First-principles data

Task: estimate the HSE result for Sr₃MgIrO₆ (space group #167).
Answer: maximum hole effective mass over all directions 3.6 m₀, effective hole mass for density of states calculations 1.9 m₀ and effective density of states for holes at room temperature 6.4e+19 cm^-3

Task: estimate the HSE06 + SOC result for PdSe (space group P42/m).
Answer: maximum hole effective mass over all directions 1.5 m₀, effective hole mass for density of states calculations 1.9 m₀ and effective density of states for holes at room temperature 6.7e+19 cm^-3